Computed values

r²SCAN run on hexagonal Zr10Ir3Pt3 (space group P-62m, hexagonal) (remark: metallic, and in good metals electrons carry most of the heat) finished: longitudinal acoustic velocity = 4.49 km s⁻¹, transverse sound velocity = 1.97 km s⁻¹, vm = 2.22 km s⁻¹, TD = 246 K, κph,min = 0.65 W/m·K